With r²SCAN, we obtain for Cr3Ge in P63/mmc a cell volume V of 96.41 Å³, a number of atoms in the cell of 8 and a volume per atom of 12.05 Å³.